Calculated properties

* hexagonal NbAu2(11-20) with a hexagonal WC(10-10) overlayer: r2SCAN+rVV10 work per unit area to separate the interface into two free surfaces 4.04 J/m2, minimum distance across the interface d_min 1.99 Å, work function difference (WC minus NbAu2) 0.328 eV
* rhombohedral RbErO2(10-14) with a cubic Dy2O3(110) overlayer: r2SCAN+rVV10 work per unit area to separate the interface into two free surfaces 1.41 J/m2, minimum distance across the interface d_min 2.25 Å, dipole potential step across the interface 0.871 eV
* cubic MgSe2(100) with an A15 Cr3Si(100) overlayer: r2SCAN+rVV10 (remark: this method failed a lab check: work of separation) work per unit area to separate the interface into two free surfaces 2.88 J/m2
* Pnnm PtO2(110) on P42/mnm MgF2(110): r2SCAN+rVV10 work per unit area to separate the interface into two free surfaces 2.10 J/m2, minimum distance across the interface d_min 2.01 Å, dipole potential step across the interface 0.29 eV
* cubic ZnS(110) with an orthorhombic BaSiO3(001) overlayer: r2SCAN+rVV10 work per unit area to separate the interface into two free surfaces 0.87 J/m2, minimum distance across the interface d_min 2.01 Å, dipole potential step across the interface -2.33 eV
* cubic InP(110) with a hexagonal NbSe2(0001) overlayer: r2SCAN+rVV10 (remark: this method failed a lab check: work of separation) work per unit area to separate the interface into two free surfaces 0.35 J/m2
* orthorhombic SiSe2(100) with an orthorhombic Ge2ON2(110) overlayer: r2SCAN+rVV10 work per unit area to separate the interface into two free surfaces 0.24 J/m2, minimum distance across the interface d_min 2.61 Å, dipole potential step across the interface 1.09 eV
* tetragonal ZnGa2Te4(100) with an orthorhombic FeSe2(101) overlayer: r2SCAN+rVV10 work per unit area to separate the interface into two free surfaces 0.42 J/m2, minimum distance across the interface d_min 2.58 Å, dipole potential step across the interface 0.37 eV
* Fm-3m CoSi2(111) on P-3m1 TiS2(0001): r2SCAN+rVV10 (remark: this method failed a lab check: work of separation) work per unit area to separate the interface into two free surfaces 0.988 J/m2
* chalcopyrite CuAlTe2(110) with a cubic LaZn(110) overlayer: r2SCAN+rVV10 (remark: this method failed a lab check: work of separation) work per unit area to separate the interface into two free surfaces 1.48 J/m2
* tetragonal BaTiO3(100) with a tetragonal ZrO2(001) overlayer: r2SCAN+rVV10 work per unit area to separate the interface into two free surfaces 1.45 J/m2, minimum distance across the interface d_min 1.92 Å, dipole potential step across the interface 0.499 eV
* Pnma ZrPtGe(100) on P-6m2 WN(10-12): r2SCAN+rVV10 work per unit area to separate the interface into two free surfaces 4.44 J/m2, minimum distance across the interface d_min 2.15 Å
* Ta2C(01−11)–Sb(0001) interface: r2SCAN+rVV10 reversible work per unit area to separate the interface into two free surfaces 1.41 J/m2, contact angle (CA) 0 °, metal–substrate distance 2.31 Å
* tetragonal BaHfN2(001) with a cubic TaN(100) overlayer: r2SCAN+rVV10 (remark: this method failed a lab check: work of separation) work per unit area to separate the interface into two free surfaces 0.682 J/m2
* P63/mmc BaAgP(10-10) on F-43m ScNiSb(100), fit 3: r2SCAN+rVV10 work per unit area to separate the interface into two free surfaces 1.54 J/m2, minimum distance across the interface d_min 2.31 Å, dipole potential step across the interface -0.341 eV
* orthorhombic TlF3(010) with a cubic BaSe(100) overlayer: r2SCAN+rVV10 work per unit area to separate the interface into two free surfaces 0.901 J/m2, minimum distance across the interface d_min 2.56 Å, dipole potential step across the interface -2.69 eV
* LaB6(111)–Au(111) interface: r2SCAN+rVV10 reversible work per unit area to separate the interface into two free surfaces 1.55 J/m2, adhesion energy W_ad (capped at twice the metal's surface energy) 1.55 J/m2, metal–substrate distance 2.15 Å
* Fm-3m CaF2(111) on P4mm PbTiO3(100), fit 2: r2SCAN+rVV10 work per unit area to separate the interface into two free surfaces 0.837 J/m2, minimum distance across the interface d_min 2.01 Å, dipole potential step across the interface -0.312 eV
* orthorhombic Sr3Sn2O7(100) with a cubic TiN(100) overlayer: r2SCAN+rVV10 (remark: this method failed a lab check: work of separation) work per unit area to separate the interface into two free surfaces 0.999 J/m2
* Ibam Ba2ZnSb2(110) on P-3m1 La2O3(0001): r2SCAN+rVV10 work per unit area to separate the interface into two free surfaces 0.521 J/m2, minimum distance across the interface d_min 2.53 Å, dipole potential step across the interface -0.582 eV
* hexagonal Mg3BN3(10-10) with a rock-salt KH(110) overlayer: r2SCAN+rVV10 work per unit area to separate the interface into two free surfaces 0.904 J/m2, minimum distance across the interface d_min 1.83 Å, dipole potential step across the interface -1.49 eV
* P63/mmc Ti(10-10) on P63/mmc Ti3Al(10-10): r2SCAN+rVV10 work per unit area to separate the interface into two free surfaces 4.86 J/m2, minimum distance across the interface d_min 2.85 Å, work function difference (Ti minus Ti3Al) 0.341 eV
* Pnma SnS(100) on R-3m Al4C3(0001): r2SCAN+rVV10 work per unit area to separate the interface into two free surfaces 0.54 J/m2, minimum distance across the interface d_min 2.89 Å, dipole potential step across the interface -0.04 eV
* hexagonal Zr(0001) with an orthorhombic Cu3Sn(100) overlayer: r2SCAN+rVV10 work per unit area to separate the interface into two free surfaces 3.44 J/m2, minimum distance across the interface d_min 2.72 Å, work function difference (Cu3Sn minus Zr) 0.33 eV
* bcc Ta(110) with a tetragonal Nb3Si2(100) overlayer: r2SCAN+rVV10 work per unit area to separate the interface into two free surfaces 4.17 J/m2, minimum distance across the interface d_min 2.48 Å, work function difference (Nb3Si2 minus Ta) -1.53 eV
* trigonal PtS2(0001) with a h-YInO3(11-20) overlayer: r2SCAN+rVV10 work per unit area to separate the interface into two free surfaces 0.45 J/m2, minimum distance across the interface d_min 2.64 Å, dipole potential step across the interface 0.31 eV
* I4/mmm In(101) on P3121 Te(10-10): r2SCAN+rVV10 (remark: this method failed a lab check: work of separation) work per unit area to separate the interface into two free surfaces 0.65 J/m2
* Fm-3m SrS(100) on P63/mmc MoTe2(0001): r2SCAN+rVV10 work per unit area to separate the interface into two free surfaces 0.354 J/m2, minimum distance across the interface d_min 3.75 Å, dipole potential step across the interface -0.285 eV
* C15 ZrW2(111) with a cubic MgAu(111) overlayer: r2SCAN+rVV10 work per unit area to separate the interface into two free surfaces 3.68 J/m2, minimum distance across the interface d_min 2.74 Å, work function difference (MgAu minus ZrW2) -0.733 eV
* cubic SrTiO3(100) with a tetragonal ThOS(001) overlayer, coincidence cell 2: r2SCAN+rVV10 work per unit area to separate the interface into two free surfaces 0.749 J/m2, minimum distance across the interface d_min 2.09 Å, dipole potential step across the interface 0.571 eV
* C49-structured TiSi2(001)–Ag(111) interface: r2SCAN+rVV10 reversible work per unit area to separate the interface into two free surfaces 2.03 J/m2, adhesion energy W_ad (capped at twice the metal's surface energy) 2.03 J/m2, contact angle (CA) 50 °, metal–substrate distance 2.14 Å
* Fm-3m Mg2Sn(110) on P212121 Ag2SiO3(010), fit 2: r2SCAN+rVV10 work per unit area to separate the interface into two free surfaces 2.29 J/m2, minimum distance across the interface d_min 1.90 Å, dipole potential step across the interface -1.17 eV